First-principles data

formula	space group	method	result
rock-salt InP	Fm-3m	GFN1-xTB (tight binding)	unit cell volume (8 atoms) 160.5 Å³
LaHgGa	P63/mmc	DFT-PBEsol	cell volume V (Z = 2) 146.4 Å³; volume per atom 24.40 Å³
monoclinic ordered Mg0.25Zn0.75S0.25Se0.25Te0.5	Pm	DFT-PBEsol	unit cell volume (8 atoms) 201.6 Å³; volume per atom 25.20 Å³
cubic Cu3P	I-43d	DFT-r2SCAN	unit-cell volume (64 atoms) 814.1 Å³
tetragonal Rh5Zr4Y	P4/mmm	DFT-r2SCAN	volume of the unit cell 182.4 Å³; number of formula units Z 1; volume per atom 18.24 Å³
tetragonal Ta4ScC4	I4/m	DFT-r2SCAN	volume of the unit cell (18 atoms) 225.5 Å³; volume per atom 12.53 Å³
InGa2Si	Pmmm	DFT-PBEsol	unit cell volume 77.15 Å³; number of formula units Z 1
rhombohedral Zn2Cd3SSe4	R3m	Stillinger-Weber (force field)	cell volume V (hexagonal axes) 751.0 Å³; number of formula units Z 3
orthorhombic Mo4W2Nb	Fmmm	DFT-PBEsol	volume of the conventional unit cell (Z = 4) 439.5 Å³; volume per atom 15.70 Å³
FePb2C6P6	P-3	DFT (LDA)	unit-cell volume (15 atoms) 305.1 Å³
tetragonal Au4CuSr2Ge3	P-4m2	DFT-r2SCAN	unit-cell volume (10 atoms) 210.0 Å³
orthorhombic Zn4MgO5	Immm	DFT (LDA)	unit cell volume 188.8 Å³; number of formula units Z 2
CoIrNiSi6	P3m1	MACE-MPA-0 (machine-learned potential)	unit-cell volume 125.9 Å³; number of formula units Z 1; volume per atom 13.99 Å³
hexagonal Ga2NI	P-6m2	rVV10	unit cell volume (Z = 2) 181.2 Å³
orthorhombic CuIr5Zr6	Immm	DFT-r2SCAN	unit cell volume (Z = 2) 425.0 Å³
tetragonal AlPd2Y3	P4/mmm	DFT-r2SCAN	conventional cell volume (Z = 1) 133.4 Å³; volume per atom 22.23 Å³
orthorhombic HfCaGe2	Pmmn	DFT-r2SCAN	conventional cell volume 166.3 Å³; number of atoms in the cell 8
orthorhombic Ni2GeSi	Pmm2	MACE-MPA-0 (machine-learned potential)	unit cell volume 49.48 Å³; number of formula units Z 1
monoclinic Ta2MgO5	P2/c	DFT-r2SCAN	unit cell volume 719.4 Å³; number of atoms in the cell 64
rhombohedral Ca4N2BrI	R-3m	DFT (LDA)	cell volume (hexagonal axes) 483.9 Å³; number of formula units Z 3; volume per atom 20.16 Å³
rhombohedral LiK2P	R3m	HSEsol	unit cell volume (hexagonal axes) 337.8 Å³; number of atoms in the cell 12; volume per atom 28.15 Å³
L12 InPt3	-	PET-MAD-S 1.6 (machine-learned potential)	volume of the unit cell (Z = 1) 64.75 Å³
orthorhombic GaRe5	Cmmm	DFT-PBEsol	conventional cell volume (12 atoms) 174.2 Å³
rhombohedral Ga4PAsSb2	R3m	DFT-HSE06	volume of the unit cell (hexagonal axes) 605.2 Å³; number of formula units Z 3